{"compound": "CrP", "space_group": "Pnma, No. 62", "method": "r²SCAN", "volume of the unit cell [Å³]": 111.6, "number of formula units Z": 4}
{"compound": "Hf4N2AsSb", "space_group": "P-6m2, No. 187", "method": "LAK", "unit-cell volume [Å³]": 130.9, "number of atoms in the cell": 8}
{"compound": "Cs3SrPtBi", "space_group": "Pmn21", "method": "r2SCAN+rVV10", "unit-cell volume [Å³]": 502.2, "number of formula units Z": 2, "volume per atom [Å³]": 41.85}
{"compound": "ZrHf2Nb2N5", "space_group": "R3m, No. 160", "method": "PET-OMAD-S (machine-learned potential)", "unit cell volume (hexagonal axes) [Å³]": 332.5, "number of formula units Z": 3}
{"compound": "beta-brass (CuZn)", "method": "GGA-PBE", "cell volume V (Z = 1) [Å³]": 26.15, "volume per atom [Å³]": 13.07}
{"compound": "ScInAlN3", "space_group": "P3m1, No. 156", "method": "GGA-PBE", "conventional cell volume (6 atoms) [Å³]": 65.93}
{"compound": "BaN2", "space_group": "C2/c, No. 15", "method": "r²SCAN", "unit cell volume (12 atoms) [Å³]": 223.0, "volume per atom [Å³]": 18.58}
{"compound": "Mn2OSe", "space_group": "I-42d, No. 122", "method": "HSE", "remark": "not the ground state", "unit-cell volume (Z = 4) [Å³]": 300.9, "volume per atom [Å³]": 18.80}
{"compound": "NaSnP", "space_group": "P6_3mc, No. 186", "method": "PET-OMAD-S+D3(BJ) (machine-learned potential)", "cell volume V (Z = 2) [Å³]": 141.4}
{"compound": "Zn3MoN4", "space_group": "Pm, No. 6", "method": "WC", "volume of the conventional unit cell [Å³]": 98.98, "number of atoms in the cell": 8, "volume per atom [Å³]": 12.37}
{"compound": "MoWC2", "space_group": "P-3m1", "method": "LDA", "unit cell volume (4 atoms) [Å³]": 40.63}
{"compound": "SnSiO4", "space_group": "C2221", "method": "GGA-PBEsol", "unit cell volume [Å³]": 387.0, "number of formula units Z": 4}
{"compound": "δ-Pd2Al3", "method": "EAM (force field)", "volume of the conventional unit cell (Z = 1) [Å³]": 88.49, "volume per atom [Å³]": 17.70}
{"compound": "ordered NiSb0.5P0.5", "space_group": "P2_1/c, No. 14", "method": "r2SCAN+rVV10", "volume of the unit cell [Å³]": 232.5, "number of atoms in the cell": 16, "volume per atom [Å³]": 14.53}
{"compound": "Li2VOF4", "space_group": "Cmcm, No. 63", "method": "r2SCAN+U", "volume of the conventional unit cell [Å³]": 357.1, "number of formula units Z": 4, "volume per atom [Å³]": 11.16}
{"compound": "Cu3Ag", "space_group": "P-6m2, No. 187", "method": "WC", "unit-cell volume (4 atoms) [Å³]": 51.49, "volume per atom [Å³]": 12.87}
{"compound": "BaLa2SnO6", "space_group": "R-3, No. 148", "method": "WC", "unit-cell volume (hexagonal axes) [Å³]": 508.7, "number of atoms in the cell": 30}
{"compound": "B1 CrN", "method": "LAK", "remark": "not the ground state", "conventional cell volume [Å³]": 76.09, "number of atoms in the cell": 8, "volume per atom [Å³]": 9.511}
{"compound": "ScSnTe3", "space_group": "P2_1/m, No. 11", "method": "r2SCAN+rVV10", "volume of the unit cell [Å³]": 316.7, "number of atoms in the cell": 10}
{"compound": "SrPb2SnTe4", "space_group": "P4/mmm", "method": "MACE-MPA-0 (machine-learned potential)", "unit cell volume [Å³]": 283.7, "number of atoms in the cell": 8}
{"compound": "HfZrCoSi2", "space_group": "C2/m, No. 12", "method": "PET-OMat-S (machine-learned potential)", "volume of the unit cell [Å³]": 316.2, "number of formula units Z": 4}
{"compound": "Sr3YScO6", "space_group": "R-3c", "method": "r²SCAN", "unit cell volume (hexagonal axes, 66 atoms) [Å³]": 982.1}
{"compound": "Rb2HgRuF6", "space_group": "Fm-3m, No. 225", "method": "GGA-PBEsol", "cell volume [Å³]": 835.4, "number of atoms in the cell": 40}
{"compound": "TeS2", "space_group": "P4_12_12, No. 92", "method": "r²SCAN", "unit cell volume (Z = 4) [Å³]": 334.2}
{"compound": "Li3Ca3Nd3Mg17Zn3", "space_group": "R3m, No. 160", "method": "r²SCAN", "volume of the unit cell (hexagonal axes) [Å³]": 2099, "number of atoms in the cell": 87, "volume per atom [Å³]": 24.13}
{"compound": "NbMoPt2", "space_group": "Pmm2, No. 25", "method": "r²SCAN", "cell volume (Z = 1) [Å³]": 62.57}
{"compound": "Fe4Ti2O9", "space_group": "Cc, No. 9", "method": "r2SCAN+U", "unit-cell volume [Å³]": 625.2, "number of atoms in the cell": 60}
{"compound": "Gd2FeC2Br", "space_group": "Amm2, No. 38", "method": "r2SCAN+rVV10", "unit-cell volume [Å³]": 211.3, "number of formula units Z": 2}
{"compound": "Ta4MoW", "space_group": "Cmmm, No. 65", "method": "EAM (force field)", "cell volume V [Å³]": 205.8, "number of formula units Z": 2, "volume per atom [Å³]": 17.15}
{"compound": "Ba5Al3F19", "space_group": "I4/m, No. 87", "method": "r²SCAN", "cell volume V [Å³]": 1588, "number of atoms in the cell": 108}
{"compound": "PtTiTe3", "space_group": "R3m, No. 160", "method": "r2SCAN+rVV10", "volume of the conventional unit cell (hexagonal axes) [Å³]": 378.4, "number of formula units Z": 3}
{"compound": "BaCaPbBi", "space_group": "Pmmm, No. 47", "method": "MS-B86bl", "unit cell volume (Z = 1) [Å³]": 140.8}